Calculated properties

Calculations on hexagonal Sc3RuAl3Si2 (space group P-62m, no. 189) with DFT (r2SCAN) yield an elastic constant C11 of 213 GPa, an elastic constant C12 of 50.0 GPa, an elastic constant C13 of 78.2 GPa, an elastic constant C33 of 214 GPa and an elastic constant C44 of 103 GPa.

Calculations on tetragonal MgCd2F6 (space group P42/mnm, no. 136) with DFT (r2SCAN) yield an electron eff. mass (ab plane) of 0.52 mₑ and an effective electron mass in the c direction of 0.48 mₑ.

Calculations on monoclinic Ag5PdTe6 (space group C2/m, no. 12) with r2SCAN+rVV10 yield an ε2 at 0.5 eV excluding the intraband (Drude) term of 114, an ε2 at 0.75 eV excluding the intraband (Drude) term of 73, an ε2 at 1 eV excluding the intraband (Drude) term of 38, an ε2 at 1.25 eV excluding the intraband (Drude) term of 21, an ε2 at 1.5 eV excluding the intraband (Drude) term of 14 and an ε2 at 2 eV excluding the intraband (Drude) term of 6.4.

With DFT (LDA), we obtain for CsAsH2 (space group Cm) (remark: without LO-TO splitting) a highest-frequency Γ mode without LO–TO splitting of 2052 1/cm.

With DFT (r2SCAN), we obtain for hexagonal EuCoOS (space group P63mc, no. 186) a saturation magnetization of 0.68 T and a spin polarization at the Fermi level of 100 %.

With PET-OMat-S (machine-learned potential), we obtain for tetragonal CoNi3Ga4Ge4 (space group I-42m, no. 121) ([110] axis strained uniaxially by -3.6%) an average volume per atom of 14.6 Å^3/atom.

Calculations on triclinic C17H14CoN2O4 (space group P-1, no. 2) with r2SCAN+rVV10 yield an elastic constant C45 of -0.2 GPa, an elastic constant C46 of -0.1 GPa and an elastic constant C56 of 0.9 GPa.

Calculations on orthorhombic Rb2MgTe2 (space group Ibam, no. 72) with r2SCAN's bands fitted to HSE06's (with spin-orbit coupling) yield an electronic band gap used (HSE06 hybrid functional, spin-orbit effects included) of 3.05 eV.

With r2SCAN with HSE06 band edges, we obtain for interstitial hydrogen (H_i) in rhombohedral Mg3WO6 (space group R-3, no. 148) (at the chemical potential limit most favorable to the defect) an E_form (EF at midgap) of 0.13 eV.

With hybrid DFT (HSE06), we obtain for the (101) surface of Ca4P2O (space group I4/mmm) (ending in Ca over P, from the bulk band edges) a surface EA of 1.16 eV.

Calculations on R3m GeTe(11-20) on I4/mcm TlInTe2(110) with r2SCAN+rVV10 with HSE06 band edges yield a valence band offset (GeTe relative to TlInTe2) of 0.402 eV and a conduction band offset (GeTe relative to TlInTe2) of 0.194 eV.

With DFT (r2SCAN), we obtain for cubic NaSrTlSn (space group F-43m, no. 216) a nearest-neighbour bond length d(Na–Sn) of 3.40 Å, a nearest-neighbour bond length d(Na–Tl) of 3.40 Å and a nearest-neighbour bond length d(Sr–Tl) of 3.40 Å.

Measurements on unstrained AgInSe2 (I-42d) find a band gap of 1.18 eV. With DFT (PBEsol), we obtain for rhombohedral AgInSe2 (AISe) (space group R-3m, no. 166) (+0.75% equibiaxial strain in (11-20)) a calculated electronic band gap of 0.00 eV.

With hybrid DFT (HSE06), we obtain for substitutional carbon on the oxygen site (C_O) in monoclinic CaH2P2O7 (calcium dihydrogen pyrophosphate) (space group C2/c, no. 15) (Wyckoff position 4e at (0, 0.53, 0.25)) (remark: further charges may be stable) a (-1/-2) defect level above the top of the valence band of 5.04 eV and a (-1/-2) defect level below the bottom of the conduction band of 2.66 eV.

With r2SCAN with spin–orbit coupling, we obtain for CB electrons in monoclinic MgPTe3 (space group C2/m, no. 12) (remark: The undoped crystal's own electrons and holes change the coefficient by 10 μV/K or more up to 10¹⁸ per cm³ at 900 K, and the second set's often at heavier doping and lower temperature too. Those values hang on the gap, and on giving electrons and holes the same relaxation time. r2SCAN usually makes a gap too narrow. HSE06 gives these bands a gap of 1.44 eV) a thermopower S with 1e+18 carriers/cm³ at 300 K of -473 uV/K, a thermopower S with 1e+19 carriers/cm³ at 300 K of -280 uV/K, a thermopower S with 1e+20 carriers/cm³ at 300 K of -123 uV/K and a thermopower S with 1e+21 carriers/cm³ at 300 K of -42 uV/K.

Calculations on hexagonal Rb5Ti4O6F9 (space group P63/mmc, no. 194) with derived from HSE06, and from the study of self-trapping (r2SCAN, with the carrier's self-interaction removed), with any spin-orbit correction yield a calculated self-trapped electron level above the VBM (any SOC correction included in the gap) of 2.84 eV.

With r2SCAN+rVV10, we obtain for RbBiCl14 (space group P1) an electric field gradient Vzz at Rb of 1.42 ×10²¹ V/m², an asymmetry parameter of the electric field gradient at Rb of 0.91, an absolute value of the nuclear quadrupole coupling constant of rubidium of 4.57 MHz, a max. NQR freq. (Rb) of 2.58 MHz, an electric field gradient Vzz at Bi of -17.1 ×10²¹ V/m² and an asymmetry parameter of the electric field gradient at Bi of 0.48.

Calculations on CsMnGa2(PO4)3·2H2O (space group C2/c) with r2SCAN with spin–orbit coupling yield a spin magnetisation of 0.20 T.

Calculations on Cs2KTlO3 (space group C2/m) with r2SCAN+rVV10 yield an energy above the convex hull of 23 meV atom⁻¹, a cohesion energy of 3.18 eV per atom, a density of 5.70 g/cm3 and a formation energy per atom including spin-orbit coupling of -1.261 eV per atom.

With DFT (r2SCAN), we obtain for orthorhombic Ba3Pd3In8 (space group Immm, no. 71) an ε2 at 3 eV excluding the intraband (Drude) term of 11 and an ε2 at 5 eV excluding the intraband (Drude) term of 4.7.

With DFT (r2SCAN), we obtain for cubic Al3TiN4 (space group Pm-3m, no. 221) a reflectivity (450 nm) of 12 %, a reflectivity (550 nm) of 4 %, a reflectivity (633 nm) of 2 % and a reflectivity (650 nm) of 9 %.

Calculations on cubic CrRh3 (space group Pm-3m, no. 221) ([111] axis strained uniaxially by +2.4%) with MN15-L (remark: doubtful) yield a net magnetic moment μ of 0.53 μ_B/atom.

With DFT (PBEsol), we obtain for Pd3Cu3Ga2 (space group Pmmm) a lowest zone-center optical phonon frequency (negative if imaginary) of 96.57 1/cm.

With HSEsol, we obtain for K16YBi7Cl40 (space group Cm) a calculated electronic band gap of 4.45 eV.

Calculations on the Ni(001)/rock salt-type BaO(110) interface with r2SCAN+rVV10 (remark: this method failed a lab check: a work of adhesion's change between two substrates) yield a work of interfacial separation per unit area of 1.53 J m-2, a W_adh (upper limit 2 × metal surface energy) of 1.53 J m-2 and a Young's contact angle of 118 °.

Calculations on trigonal MnPt2O6 (space group P-31m, no. 162) with DFT (r2SCAN) yield an average volume per atom of 10.1 Å^3/atom.

With DD-r2SCANH+SOC, we obtain for tetragonal TaSbO5 (space group P4/n, no. 85) a calculated electronic band gap of 4.97 eV.

Calculations on an aluminum–nitrogen defect pair (Al_Si–N_O) in alpha-quartz silicon(IV) oxide (space group P3221, no. 154) with DFT (r2SCAN) (remark: the host may rearrange around Al_Si–N_O(+2)) yield a pair binding energy ((Al_Si-N_O)•• from Al_Si• + N_O•, positive if bound) of 1.03 eV.

With DFT (r2SCAN), we obtain for the (110) surface of Sc2TaRu3 (space group Cmmm) (ending in half a plane of Sc over Ru and Sc and, on the other side, ending in half a plane of Sc over Ru and Ta) an average surface energy of 2.59 J m-2 and a mean tensile surface stress averaged over in-plane directions of 1.3 N/m.

With r2SCAN with spin–orbit coupling, we obtain for mobile holes (h⁺) in tetragonal ordered Ba0.5Sr0.5Te2 (space group P4/nbm, no. 125) (remark: The undoped crystal's own electrons and holes change the coefficient by 10 μV/K or more up to 10¹⁸ per cm³ at 600 K and up to 10¹⁹ at 900 K, and the second set's often at heavier doping and lower temperature too. Those values hang on the gap, and on giving electrons and holes the same relaxation time. r2SCAN usually makes a gap too narrow. HSE06 gives these bands a gap of 0.94 eV) a thermopower S with 1e+18 carriers/cm³ at 900 K of 29 uV/K, a thermopower S with 1e+19 carriers/cm³ at 900 K of 266 uV/K, a thermopower S with 1e+20 carriers/cm³ at 900 K of 179 uV/K and a thermopower S with 1e+21 carriers/cm³ at 900 K of 63 uV/K.

Calculations on substitutional selenium on the arsenic site (Se_As) in hexagonal Na3As (trisodium arsenide) (space group P63/mmc, no. 194) with r2SCAN with HSE06 band edges (remark: further charges may be stable) yield a (+1/0) defect level above the top of the valence band of 0.73 eV and a (+1/0) defect level below the bottom of the conduction band of 0.01 eV.

Calculations on HfVCr (space group Imma) with DFT (r2SCAN) yield a density of 9.75 g/cm3, an energy relative to competing phases of 32 meV atom⁻¹, a cohesion energy of 4.81 eV per atom and a N(EF) of 1.44 per eV per atom.